First-principles data

r2SCAN run on Ga3Cu8Sc (P3m1) finished: Sc 3d projected DOS at the Fermi level (states/eV per Sc atom) = 0.43, Cu 3d projected DOS at the Fermi level (states/eV per Cu atom) = 0.071, Ga 4s projected DOS at the Fermi level (states/eV per Ga atom) = 0.094, Ga 4p projected DOS at the Fermi level (states/eV per Ga atom) = 0.24
r2SCAN run on In5PdMg2 (Cmcm) finished: Pd 4d projected DOS at the Fermi level (states/eV per Pd atom) = 0.13, In 5s projected DOS at the Fermi level (states/eV per In atom) = 0.11, In 5p projected DOS at the Fermi level (states/eV per In atom) = 0.32
r2SCAN run on Sc4CoRh2 (R-3m) finished: Sc 3d projected DOS at the Fermi level (states/eV per Sc atom) = 0.58, Co 3d projected DOS at the Fermi level (states/eV per Co atom) = 0.44, Rh 4d projected DOS at the Fermi level (states/eV per Rh atom) = 0.13
r2SCAN run on Ir3Fe (Pmmn) finished: Fe 3d projected DOS at the Fermi level (states/eV per Fe atom) = 0.52, Ir 5d projected DOS at the Fermi level (states/eV per Ir atom) = 0.67
r2SCAN run on ZnAgCa2 (Amm2) finished: Ca 3d projected DOS at the Fermi level (states/eV per Ca atom) = 0.59, Ag 4d projected DOS at the Fermi level (states/eV per Ag atom) = 0.027, Zn 3d projected DOS at the Fermi level (states/eV per Zn atom) = 0.005
r2SCAN run on GaMg5 (P-6m2) finished: Ga 4s projected DOS at the Fermi level (states/eV per Ga atom) = 0.10, Ga 4p projected DOS at the Fermi level (states/eV per Ga atom) = 0.33
r2SCAN run on Pd6Cu5Zn (Cmmm) finished: Pd 4d projected DOS at the Fermi level (states/eV per Pd atom) = 0.16, Cu 3d projected DOS at the Fermi level (states/eV per Cu atom) = 0.15, Zn 3d projected DOS at the Fermi level (states/eV per Zn atom) = 0.005
r2SCAN run on OsY2B6 (Pbam) finished: Y 4d projected DOS at the Fermi level (states/eV per Y atom) = 0.16, Os 5d projected DOS at the Fermi level (states/eV per Os atom) = 0.096, B 2p projected DOS at the Fermi level (states/eV per B atom) = 0.029